Calculated properties

formula; space group; case; theory; remark; energy given off on taking up solid Al [eV per Al atom]
Zr₂Ti₂Cu₂O; I4/mmm, No. 139; species: Al, start: crystal; r2SCAN; the crystal is unstable; 1.47